Calculated properties

1. SrPdIn [C2/m]: HISS conventional cell volume 312.1 Å³, number of atoms in the cell 12
2. VSb2 (vanadium diantimonide) [I4/mcm]: MACE-MPA-0 (machine-learned potential) conventional cell volume 243.4 Å³, number of atoms in the cell 12
3. TiMoN2 [P-3m1]: DFT-LDA conventional cell volume 37.79 Å³, number of formula units Z 1
4. Mn2SiB2 [Cmmm]: r2SCAN meta-GGA conventional cell volume 90.90 Å³, number of atoms in the cell 10
5. Y4Bi3Te [I4/mmm]: r2SCAN+rVV10 conventional cell volume (Z = 2) 490.9 Å³
6. NaLiZnS2 [P3m1]: DFT (PBEsol) conventional cell volume (5 atoms) 89.62 Å³, volume per atom 17.92 Å³
7. SrMoTeO6 [P312]: DFT (PBEsol) conventional cell volume 132.1 Å³, number of formula units Z 1
8. VWGe4 [Pmc21]: DFT-LDA conventional cell volume 180.3 Å³, number of formula units Z 2, volume per atom 15.02 Å³
9. BaSrMgWO6 [F-43m]: PET-MAD-S 1.6 (machine-learned potential) conventional cell volume (40 atoms) 514.5 Å³
10. InGaTe2 [I4/mcm]: HSE06+D3 conventional cell volume 444.5 Å³, number of formula units Z 4, volume per atom 27.78 Å³
11. ZrNbW2N4 [P-6m2]: MACE-MPA-0 (machine-learned potential) (remark: doubtful: it relaxed to a cell whose proportions differ from the given one's by over 8%) conventional cell volume (Z = 1) 86.67 Å³
12. NpRh2Ge2 [I4/mmm]: r2SCAN meta-GGA conventional cell volume (Z = 2) 179.1 Å³
13. Pt6InGe [Fmmm]: r2SCAN meta-GGA conventional cell volume (32 atoms) 506.7 Å³
14. Li3NbO3 [Pm]: r2SCAN meta-GGA conventional cell volume (Z = 10) 618.8 Å³
15. chalcopyrite copper gallium diselenide: HSE06 hybrid DFT conventional cell volume 354.0 Å³, number of formula units Z 4, volume per atom 22.13 Å³
16. B2 TiAu [Pm-3m]: DFT (PBEsol) conventional cell volume (2 atoms) 33.67 Å³
17. Ti4Os2O [Fd-3m]: r2SCAN meta-GGA conventional cell volume (Z = 16) 1561 Å³
18. Cu2Ga2Al [P-3m1]: PET-OMat-S (machine-learned potential) conventional cell volume 76.62 Å³, number of formula units Z 1
19. LuNiSn [Pnma]: r2SCAN meta-GGA conventional cell volume 230.3 Å³, number of atoms in the cell 12, volume per atom 19.19 Å³
20. KNiH9C2O10 [P-1]: r2SCAN+U conventional cell volume (Z = 1) 205.4 Å³
21. Zr2ZnSi2 [C2/c]: DFT (PBEsol) conventional cell volume 328.4 Å³, number of atoms in the cell 20
22. Pb2Ge(SeO3)4 [P21/c]: r2SCAN meta-GGA conventional cell volume 558.2 Å³, number of atoms in the cell 38, volume per atom 14.69 Å³
23. SrBi2O6 [P-31m]: DFT (PBEsol) conventional cell volume (Z = 1) 144.2 Å³
24. InPS4 [P21/c]: r2SCAN+rVV10 conventional cell volume (24 atoms) 583.0 Å³
25. Sc2NiAg [Fm-3m]: DFT-LDA conventional cell volume 267.6 Å³, number of formula units Z 4
26. AcBiSb2O8 [P2]: r2SCAN meta-GGA conventional cell volume 172.1 Å³, number of formula units Z 1, volume per atom 14.34 Å³
27. Cr2ZrTe4 [C2/m]: r2SCAN+rVV10 conventional cell volume 368.1 Å³, number of atoms in the cell 14
28. TlBiTe2 (thallium bismuth telluride) [R-3m]: rev-vdW-DF2 conventional cell volume (hexagonal axes) 422.0 Å³, number of formula units Z 3
29. calcite (calcium carbonate): PET-OMAD-S (machine-learned potential) conventional cell volume (hexagonal axes, Z = 6) 364.4 Å³
30. Y8Al7RhO24 [P-1]: r2SCAN0 conventional cell volume (Z = 1) 407.2 Å³
31. ordered Hf0.5Zr0.5TiAs [Cmcm]: MACE-MPA-0 (machine-learned potential) conventional cell volume 415.6 Å³, number of atoms in the cell 24
32. SnCd4Se5 [I-4]: r2SCAN meta-GGA conventional cell volume 610.8 Å³, number of atoms in the cell 20